Computed values

crystal  symmetry  method  result
ordered Sr0.5Ca0.5PtGa  P-3m1  DFT-r2SCAN  11 component of the elastic stiffness tensor in Voigt notation 134 GPa; 12 component of the elastic stiffness tensor in Voigt notation 99.3 GPa; 13 component of the elastic stiffness tensor in Voigt notation 53.2 GPa; 33 component of the elastic stiffness tensor in Voigt notation 52.6 GPa; 44 component of the elastic stiffness tensor in Voigt notation 25.8 GPa; 14 component of the elastic stiffness tensor in Voigt notation 1.5 GPa
TiPd9In2  P4/mmm  DFT-r2SCAN  11 component of the elastic stiffness tensor in Voigt notation 211 GPa; 12 component of the elastic stiffness tensor in Voigt notation 154 GPa; 13 component of the elastic stiffness tensor in Voigt notation 148 GPa; 33 component of the elastic stiffness tensor in Voigt notation 206 GPa; 44 component of the elastic stiffness tensor in Voigt notation 83.2 GPa; 66 component of the elastic stiffness tensor in Voigt notation 86.0 GPa